Simulation summary

Y3RhGa3Si2 (P-62m) by r²SCAN -> product of resistivity and electron mean free path along the least favourable axis 39.4 ×10⁻¹⁶ Ω m²
Sc6Ru5Sb (Immm) by r²SCAN -> product of resistivity and electron mean free path along the least favourable axis 37.3 ×10⁻¹⁶ Ω m²
Ba3Ca12Mg (P4/mmm) by r²SCAN -> product of resistivity and electron mean free path along the least favourable axis 45.4 ×10⁻¹⁶ Ω m²
CuAuGa (P42/mmc) by r²SCAN -> product of resistivity and electron mean free path along the least favourable axis 13.7 ×10⁻¹⁶ Ω m²
Sr2NiGe3 (Pmm2) by r²SCAN -> product of resistivity and electron mean free path along the least favourable axis 34.8 ×10⁻¹⁶ Ω m²
TlAg2CaF8 (P2/m) by r²SCAN -> product of resistivity and electron mean free path along the least favourable axis 363 ×10⁻¹⁶ Ω m², spin polarization P of the electric current -100 %
TiV2Co9 (P4/mmm) by r²SCAN -> product of resistivity and electron mean free path along the least favourable axis 16.4 ×10⁻¹⁶ Ω m², spin polarization P of the electric current -45 %
CaLa3Ni14 (R3m) by r²SCAN -> product of resistivity and electron mean free path along the least favourable axis 29.2 ×10⁻¹⁶ Ω m², spin polarization P of the electric current 15 %
Sr3InP (C2/m) by r2SCAN+rVV10 -> product of resistivity and electron mean free path along the least favourable axis 499 ×10⁻¹⁶ Ω m²
PdCu3Zn6 (P21/m) by r²SCAN -> product of resistivity and electron mean free path along the least favourable axis 11.3 ×10⁻¹⁶ Ω m²
EuCoOSe (P63mc) by r²SCAN -> product of resistivity and electron mean free path along the least favourable axis 184 ×10⁻¹⁶ Ω m², spin polarization P of the electric current 100 %
Pd8Zn2In (C2/m) by r²SCAN -> product of resistivity and electron mean free path along the least favourable axis 23.7 ×10⁻¹⁶ Ω m²
Pd4Pt (I4/m) by r²SCAN -> product of resistivity and electron mean free path along the least favourable axis 7.19 ×10⁻¹⁶ Ω m², spin polarization P of the electric current 4 %
GdCd3 (P63/mmc) by r²SCAN -> product of resistivity and electron mean free path along the least favourable axis 19.3 ×10⁻¹⁶ Ω m²
Hf3Ir2Ga3 (P-62m) by r²SCAN -> product of resistivity and electron mean free path along the least favourable axis 28.8 ×10⁻¹⁶ Ω m²
HfTaMn2Ir2Al2 (P-4m2) by r²SCAN -> product of resistivity and electron mean free path along the least favourable axis 27.4 ×10⁻¹⁶ Ω m²
MnAu3Zn4 (C2/m) by r²SCAN -> product of resistivity and electron mean free path along the least favourable axis 19.2 ×10⁻¹⁶ Ω m²
Ba4PtGa3 (Pmm2) by r²SCAN -> product of resistivity and electron mean free path along the least favourable axis 48.4 ×10⁻¹⁶ Ω m²
Ti5NbSn2 (P-4m2) by r²SCAN -> product of resistivity and electron mean free path along the least favourable axis 17.7 ×10⁻¹⁶ Ω m², spin polarization P of the electric current 45 %
Ti3Te2Se2 (C2/m) by r²SCAN -> product of resistivity and electron mean free path along the least favourable axis 80.4 ×10⁻¹⁶ Ω m², spin polarization P of the electric current -9 %
Pt2AuZn (R-3m) by r²SCAN -> product of resistivity and electron mean free path along the least favourable axis 14.1 ×10⁻¹⁶ Ω m²
WMnPt4 (P4/mmm) by r²SCAN -> product of resistivity and electron mean free path along the least favourable axis 25.2 ×10⁻¹⁶ Ω m²
CaCuAuSi2 (I-4m2) by r²SCAN -> product of resistivity and electron mean free path along the least favourable axis 15.8 ×10⁻¹⁶ Ω m²
ZrVFe (Amm2) by r²SCAN -> product of resistivity and electron mean free path along the least favourable axis 21.5 ×10⁻¹⁶ Ω m², spin polarization P of the electric current -34 %
Sc2ZrZn3 (P4/mmm) by r²SCAN -> product of resistivity and electron mean free path along the least favourable axis 21.4 ×10⁻¹⁶ Ω m², spin polarization P of the electric current -21 %
ScNb5 (Cmmm) by r²SCAN -> product of resistivity and electron mean free path along the least favourable axis 9.86 ×10⁻¹⁶ Ω m²
Mg3PdCu (Cmcm) by r²SCAN -> product of resistivity and electron mean free path along the least favourable axis 11.8 ×10⁻¹⁶ Ω m²
Cu3AsSe4 (I-42m) by r²SCAN -> product of resistivity and electron mean free path along the least favourable axis 59.0 ×10⁻¹⁶ Ω m²
CaNi2Sb2 (I4/mmm) by r²SCAN -> product of resistivity and electron mean free path along the least favourable axis 15.6 ×10⁻¹⁶ Ω m²
ErSnGe (Cmcm) by r²SCAN -> product of resistivity and electron mean free path along the least favourable axis 25.9 ×10⁻¹⁶ Ω m²
Ba2CuAuP2 (P-6m2) by r2SCAN+rVV10 -> product of resistivity and electron mean free path along the least favourable axis 182 ×10⁻¹⁶ Ω m²
NbZn3Ga3 (R-3m) by r²SCAN -> product of resistivity and electron mean free path along the least favourable axis 20.2 ×10⁻¹⁶ Ω m²